We ran r2SCAN+D3 on β-GaLiO2 and found that its cell volume V (Z = 4) is 169.1 Å³.

We ran HSE06 on Ba2B3S6Br [No. 155] and found that its cell volume V (hexagonal axes) is 2082 Å³ and its number of atoms in the cell is 72.

When SnCdPbSe3 [No. 156] is calculated with PET-OMAD-S (machine-learned potential), the cell volume V is 153.6 Å³ and the number of formula units Z is 1.

When La6P2SeS3 [C2/m] is calculated with r2SCAN+rVV10, the cell volume V (24 atoms) is 636.2 Å³.

When Mo2SrBaO8 [No. 119] is calculated with r2SCAN, the cell volume V is 431.5 Å³ and the number of formula units Z is 2.

When Pb3Pd2Hf3 [No. 189] is calculated with HSE06, the cell volume V is 169.5 Å³ and the number of formula units Z is 1.

We ran HISS on Mg5NiO6 [C2/m] and found that its cell volume V (24 atoms) is 219.2 Å³ and its volume per atom is 9.133 Å³.

We ran r2SCAN on SrBa3Ge2 [No. 26] and found that its cell volume V is 452.9 Å³, its number of formula units Z is 2 and its volume per atom is 37.74 Å³.

We ran PBE on Ni3Si [No. 221] and found that its cell volume V (4 atoms) is 43.16 Å³.

When LiLuO2 [I41/amd] is calculated with r2SCAN+rVV10, the cell volume V (16 atoms) is 186.6 Å³.

When Hg3Te2Br2 [No. 199] is calculated with r2SCAN+rVV10, the cell volume V is 877.8 Å³, the number of formula units Z is 4 and the volume per atom is 31.35 Å³.

When ZnSn2O3 [No. 35] is calculated with LDA, the cell volume V (24 atoms) is 390.8 Å³ and the volume per atom is 16.28 Å³.